{"formula": "orthorhombic NbAgIrCu", "sg": "Pmmm", "xc": "DFT (PBEsol)", "volume [Å3/atom]": 15.0}